## CsRbY2S4 (No. 187)
r2SCAN+rVV10 results
ΔE_hull: 0.0 meV/atom
E_coh: 5.01 eV per atom
theoretical density: 3.92 g/cm³

## Sb2Se3 (antimony triselenide) (No. 11), temperature: 600, bands: hse06, carriers: electrons, doping: 19
strained cells' stresses (r2SCAN+rVV10) results
longitudinal elastic modulus (AMSET input): 48 GPa

## SbAsSe<sub>3</sub> (Pnma), samarium at the antimony position, in the growth regime where the defect forms most readily
r2SCAN+rVV10 with HSE06 band edges results
remark: further charges may be stable
formation energy (EF = Eg/2): 0.72 eV

## MgAgInGa (No. 160)
DFT-r2SCAN results
interband imaginary permittivity ε″ at 3 eV: 17
interband imaginary permittivity ε″ at 5 eV: 2.3

## BaAl2SnO6 (No. 148)
DD-RSH-CAM results
theoretical energy gap: 7.31 eV

## BaCu2TiO3Se (No. 1)
DFT-r2SCAN results
remark: doubtful
hole conductivity effective mass (directional harmonic mean): 3.703 mₑ

## Na2MgZnF6 (No. 14)
DFT-r2SCAN results
ΔE_hull: 2 meV/atom
E_coh: 4.20 eV per atom
theoretical density: 3.66 g/cm³

## K2TiPoS2 (No. 63)
r2SCAN+rVV10 results
mean Bader atomic volume of potassium: 21.9 Å^3
mean Bader atomic volume of titanium: 10.4 Å^3
mean Bader atomic volume of polonium: 56.0 Å^3
mean Bader atomic volume of sulfur: 31.2 Å^3

## GaAlTe3 (No. 9), Si_{Al}, in the growth that favours it most
r2SCAN+rVV10 with HSE06 band edges results
defect formation energy ΔHD,q (q = +1, EF = EV): 0.10 eV
defect formation energy ΔHD,q (q = 0, EF = EV): 1.23 eV
defect formation energy ΔHD,q (q = -1, EF = EV): 2.14 eV

## ordered Ir2Si0.5Ge0.5 (No. 31)
DFT-PBEsol results
volume per atom: 13.7 Å^3/atom

## LiScSe2 (No. 164), on the lattice of LiScS2
DFT-r2SCAN results
avg. NN distance rNN: 2.614 angstrom
mean distance between the selenium site and the 6 closest atoms: 2.623 angstrom

## Ba2MgPt4Ge3 (No. 115)
DFT-r2SCAN results
real part of the dielectric constant at a wavelength of 633 nm: -3.3
imaginary relative permittivity (2nk) at 633 nm: 9.3